DFT results

With r2SCAN meta-GGA, we obtain for Si3 Y4 Zr1 [P-31m, no. 162] an Y 4d partial density of states at the Fermi level per eV per Y atom of 0.54, a Zr 4d partial density of states at the Fermi level per eV per Zr atom of 1.39 and a Si 3p partial density of states at the Fermi level per eV per Si atom of 0.12.
With r2SCAN meta-GGA, we obtain for La1 Mg3 Sn2 [C2/m, no. 12] a La 5d partial density of states at the Fermi level per eV per La atom of 1.01, a La 4f partial density of states at the Fermi level per eV per La atom of 0.13, a Sn 5s partial density of states at the Fermi level per eV per Sn atom of 0.045 and a Sn 5p partial density of states at the Fermi level per eV per Sn atom of 0.27.
With EAM (force field), we obtain for Ta1 Ti1 W2 [Pm, no. 6] a volume per atom of 16.8 A^3/atom.
With r2SCAN meta-GGA, we obtain for an iridium oxide contact to 4H-SiC(0001) an interface energy of -3.34 J/m2.
Calculations on spinel cadmium aluminum selenide with r2SCAN meta-GGA yield an asymmetry parameter of the electric field gradient at Se of 0.00.
With HSE06 hybrid DFT, we obtain for Ba2 O10 Ta2 Te1 [Pbca, no. 61] a calculated min. direct gap of 5.05 eV, a calculated band gap with SOC of 5.03 eV and a calculated lowest direct energy gap with spin–orbit effects of 5.05 eV.
Calculations on Sc4Ru2GaSn [R-3m] with r2SCAN meta-GGA yield an ε<sub>1</sub> at 633 nm of 5.6 and an ε<sub>2</sub> at 633 nm of 12.
With r2SCAN meta-GGA, we obtain for Mg2Pd3Ga2 [C2/m] a bare plasma frequency ω<sub>pl</sub> of 5.85 eV, an rms band velocity at the Fermi level of 8.91 ×10⁵ m/s, a product of resistivity and mean free path of 13.1 ×10⁻¹⁶ Ω m², a lowest free-carrier plasma energy of 5.62 eV, a maximum plasma frequency of 5.98 eV and a ρ × λ (best axis) of 12.8 ×10⁻¹⁶ Ω m².